DFT results

r2SCAN meta-GGA run on Al12Hf35N25 (No. 12) finished: density = 11.67 g/cm³, cohesive energy = 6.81 eV/atom, states at Fermi level = 0.247 per eV per atom
r2SCAN meta-GGA run on cubic K2LiAlF6 (Fm-3m) finished: shear modulus = 31.6 GPa, Young's modulus = 80.1 GPa, Poisson ratio = 0.27, density = 3.15 g/cm³, hydrostatic bulk modulus = 57.7 GPa, universal anisotropy index = 1.4 [experiment: K2LiAlF6 (high-temperature form, P3m1): density = 2.996 g/cm³ (single crystal, directly measured density)]
r2SCAN+U run on MgZnFe4O8 (No. 160) finished: volume = 11 Å³/atom
r2SCAN+U run on MnSnO4 (No. 65) finished: bulk modulus = 221 GPa
DFT-LDA run on Ti2WAl (No. 123), (110) face, film thickness 4.6 Å (remark: doubtful: it includes the strain energy of another functional's geometry) finished: surface energy = 2.4 J/m2
DFT (PBEsol) run on In3Ga2Al2P7 (No. 160) finished: bulk modulus = 76 GPa
r2SCAN meta-GGA run on Ti2V (No. 11) finished: plasma frequency = 2.88 eV, rms Fermi velocity = 2.15 ×10⁵ m/s, resistivity times mean free path = 13.9 ×10⁻¹⁶ Ω m², lowest plasma frequency = 2.55 eV, highest plasma frequency = 3.27 eV, resistivity times mean free path along best axis = 10.9 ×10⁻¹⁶ Ω m²
vdW-DF3-opt1 run on YGe (No. 194), starting from the NiAs-type structure finished: formation energy = -0.6 eV/atom